With r2SCAN with HSE06 band edges, we obtain for a Be interstitial in tetragonal lithium beryllium phosphide (LiBeP) (space group No. 129) (remark: further charges may be stable) a ZPL for capture of a valence-band hole (initial charge state -1) of 1.17 eV and a Franck-Condon shift dFC for capture of a hole by a center of charge -1 of 0.89 eV.